First-principles data

| Compound | Symmetry | Functional | Result |
|---|---|---|---|
| BaPtSb | #187 | r2SCAN+rVV10 | volume of the conventional unit cell (Z = 1) 87.96 Å³ |
| Al2BN3 | #186 | r²SCAN | conventional cell volume (12 atoms) 107.7 Å³; volume per atom 8.973 Å³ |
| CsV2HS2 | #123 | r2SCAN+rVV10 | cell volume V 113.3 Å³; number of atoms in the cell 6; volume per atom 18.88 Å³ |
| W5Nb3 | #155 | PET-OMat-S (machine-learned potential) | cell volume V (hexagonal axes, Z = 3) 414.4 Å³ |
| MnF3·3H2O | P21/c | r2SCAN+U+rVV10 | conventional cell volume 493.5 Å³; number of formula units Z 4 |
| rock-salt CsCl | Fm-3m | LDA | volume of the unit cell (8 atoms) 310.4 Å³ |
| CaTi2O4 | Cmcm | GGA-PBE | cell volume V 305.5 Å³; number of formula units Z 4 |
| InB4N5 | #160 | r²SCAN | unit cell volume (hexagonal axes) 229.2 Å³; number of atoms in the cell 30 |
| MnCdTe2 | #115 | PBEsol+U | unit-cell volume 133.0 Å³; number of atoms in the cell 4 |
| Ag2Cu3Ge | #166 | LDA | volume of the unit cell (hexagonal axes, Z = 3) 240.7 Å³ |
| platinum | #229 | GGA-PBE | unit cell volume 31.60 Å³; number of atoms in the cell 2 |
| Cd4Zn3Se7 | #160 | Stillinger-Weber (force field) | volume of the unit cell (hexagonal axes) 1068 Å³; number of formula units Z 3; volume per atom 25.43 Å³ |
| Zr2PbO2 | #139 | GGA-PBEsol | unit-cell volume (Z = 2) 159.5 Å³ |
| FeRh4Al3 | #139 | r²SCAN | unit cell volume (Z = 2) 212.0 Å³ |
| NaIn3Sb2Te2 | P-4m2 | r²SCAN | volume of the unit cell 295.5 Å³; number of formula units Z 1; volume per atom 36.94 Å³ |
| EuZrI6 | #15 | r2SCAN+rVV10 | unit cell volume (Z = 4) 1345 Å³; volume per atom 42.03 Å³ |
| Re4Fe2PtNi3 | #99 | MACE-MPA-0 (machine-learned potential) | unit cell volume (10 atoms) 131.4 Å³ |
| TcRu3B6 | #156 | r²SCAN | volume of the conventional unit cell (10 atoms) 93.80 Å³ |
| NiPtAg12 | #2 | GGA-PBEsol | unit cell volume 224.6 Å³; number of formula units Z 1 |
| magnesium aluminum oxide | #74 | r2SCAN+U | cell volume (28 atoms) 259.6 Å³ |
| Rb3CoSi4 | #59 | GGA-PBE | conventional cell volume (16 atoms) 501.0 Å³ |
| PbSc2ZrO6 | #155 | GGA-PBEsol | volume of the conventional unit cell (hexagonal axes, 30 atoms) 380.0 Å³; volume per atom 12.67 Å³ |
| YPd3Al2 | #191 | BEEF-vdW | volume of the unit cell 108.0 Å³; number of atoms in the cell 6 |
| Pt3B | P6322 | r²SCAN | unit cell volume 109.2 Å³; number of atoms in the cell 8 |
| TiTaNbC3 | #156 | SevenNet-l3i5 (machine-learned potential) | volume of the conventional unit cell (6 atoms) 65.95 Å³; volume per atom 10.99 Å³ |
| AgNi3AuSn | R3m | PET-OMat-S (machine-learned potential) | conventional cell volume (hexagonal axes) 275.7 Å³; number of formula units Z 3; volume per atom 15.32 Å³ |
| Ti3Pd | #223 | OFR2 | unit cell volume 126.1 Å³; number of formula units Z 2 |
| BaSr4Al9 | #166 | GGA-PBE | volume of the conventional unit cell (hexagonal axes, 42 atoms) 1087 Å³; volume per atom 25.87 Å³ |
| W2NCl8 | #2 | r2SCAN+U+rVV10 | unit cell volume 268.3 Å³; number of formula units Z 1; volume per atom 24.39 Å³ |
| NaSrV2F11 | #87 | PBE+U | cell volume 707.4 Å³; number of formula units Z 4 |
| Hf2ZrC | #12 | r2SCAN+SOC | unit cell volume (Z = 2) 147.9 Å³; volume per atom 18.49 Å³ |
| Ta2F | Fmmm | PET-MAD-S 1.6 (machine-learned potential) | cell volume V (Z = 4) 192.1 Å³ |